DFT results

Ti2CO (P6_3/mmc); r²SCAN; magnetization M 0.00 μ_B/atom